Simulation summary

Formula  Space group  Functional  Size of the spin moment per nickel atom with spin-orbit interaction included [μ_B]  net spin moment μ_S from a spin-orbit calculation [μB per formula unit]
triclinic La5NiRe3O16  P-1, triclinic  r2SCAN+U  1.69  0.06